{"compound": "BeGeSb2", "space_group": "#122", "method": "PET-OMat-S (machine-learned potential)", "volume of the conventional unit cell [Å³]": 416.9, "number of formula units Z": 4}
{"compound": "SeOCl2", "space_group": "#29", "method": "r2SCAN+D3(BJ)", "volume of the unit cell (16 atoms) [Å³]": 368.4}
{"compound": "In3GaN4", "space_group": "#8", "method": "r2SCAN", "volume of the unit cell [Å³]": 231.6, "number of formula units Z": 2}
{"compound": "TiOBr", "space_group": "Pmmn", "method": "RPBE", "remark": "it relaxed far from the starting structure", "cell volume [Å³]": 138.1, "number of formula units Z": 2, "volume per atom [Å³]": 23.02}
{"compound": "GePb6C6Sn", "space_group": "#160", "method": "optB88-vdW", "conventional cell volume (hexagonal axes) [Å³]": 905.1, "number of formula units Z": 3}
{"compound": "PdAg2I6", "space_group": "#162", "method": "vdW-DF3-opt1", "cell volume [Å³]": 277.0, "number of atoms in the cell": 9, "volume per atom [Å³]": 30.78}
{"compound": "AlB3N4", "space_group": "#8", "method": "r2SCAN+rVV10", "cell volume (16 atoms) [Å³]": 135.2}
{"compound": "La2NiPtO6", "space_group": "#14", "method": "r2SCAN+U", "volume of the conventional unit cell [Å³]": 249.8, "number of atoms in the cell": 20}
{"compound": "LiCrSnF6", "space_group": "#149", "method": "r2SCAN+U", "unit-cell volume (Z = 1) [Å³]": 119.2, "volume per atom [Å³]": 13.24}
{"compound": "Pb4SSe2Te", "space_group": "#6", "method": "rev-vdW-DF2", "cell volume [Å³]": 243.0, "number of atoms in the cell": 8, "volume per atom [Å³]": 30.37}
{"compound": "Tl-2212 (Tl-2212)", "method": "MS2", "unit cell volume (Z = 2) [Å³]": 443.1}
{"compound": "CoRuIr2", "space_group": "I4/mmm", "method": "r2SCAN", "unit cell volume (Z = 2) [Å³]": 106.4}
{"compound": "Cs2K2ZnP2", "space_group": "#166", "method": "r2SCAN+rVV10", "volume of the unit cell (hexagonal axes, Z = 3) [Å³]": 790.0, "volume per atom [Å³]": 37.62}
{"compound": "CdAlSiN3", "space_group": "P21", "method": "r2SCAN", "unit cell volume [Å³]": 136.0, "number of atoms in the cell": 12}
{"compound": "CoNi2InSb", "space_group": "#156", "method": "mBEEF", "volume of the conventional unit cell (Z = 1) [Å³]": 75.27}
{"compound": "CsKUCl6", "space_group": "#163", "method": "r2SCAN+U", "cell volume V (Z = 2) [Å³]": 727.9}